RuCuAl4 (P4/mmm), +0.75% biaxial strain in the (001) plane; PBEsol; mean atomic volume 16.4 Å^3/atom
monoclinic GeP (C2/m); r2SCAN+rVV10; average on-site harmonic force constant for germanium 211 N/m; average on-site harmonic force constant for phosphorus 169 N/m
tetragonal Ta4Co4Si7 (#139); r2SCAN (remark: the magnetic order is undecided); maximum local magnetic moment 0.18 μB; spontaneous magnetization 0.00 T; magnitude of the spin polarization at the Fermi level 0.00 %; E(lowest non-FM order) − E(FM) -1 meV per magnetic atom
YSi on Si(001), with segregated Pt; r2SCAN with HSE06 band edges (remark: this method failed its lab check); n-SBH 0.46 eV; p-SBH 0.66 eV